Computed values

| Crystal | Symmetry | Functional | Result |
|---|---|---|---|
| Sr13LuCu27PdO28 | P1 | B3LYP | volume of the conventional unit cell 1096 Å³; number of atoms in the cell 70; volume per atom 15.66 Å³ |
| Ag2CrGaO4 | C2/m | MACE-MPA-0 (machine-learned potential) | volume of the unit cell (16 atoms) 202.1 Å³; volume per atom 12.63 Å³ |
| Ga2B2N3P | P3m1 | PBE+D3(BJ) | cell volume 92.30 Å³; number of formula units Z 1; volume per atom 11.54 Å³ |
| CdMg2S2Se | Cmc21 | r2SCAN meta-GGA | unit-cell volume (Z = 4) 591.2 Å³ |
| Ag2Cu7 | Immm | r²SCAN+D4 | volume of the unit cell (18 atoms) 227.5 Å³; volume per atom 12.64 Å³ |
| Co2Zn | I4/mmm | r2SCAN meta-GGA | conventional cell volume (Z = 2) 69.36 Å³ |
| CsAg2Cl2Br | P21/m | GGA-PBEsol | unit cell volume 357.3 Å³; number of formula units Z 2 |
| thortveitite-type Cd2V2O7 | - | GGA-PBEsol | volume of the conventional unit cell 309.0 Å³; number of formula units Z 2; volume per atom 14.05 Å³ |